Computed values

When tetragonal Y3Pd12Al [P4/mmm, no. 123] is calculated with DFT-r2SCAN, the unit-cell volume is 264.3 Å³, the number of formula units Z is 1 and the volume per atom is 16.52 Å³.
When tetragonal TiNb3 [P4/nmm, no. 129] is calculated with DFT (LDA), the unit-cell volume is 133.9 Å³ and the number of formula units Z is 2.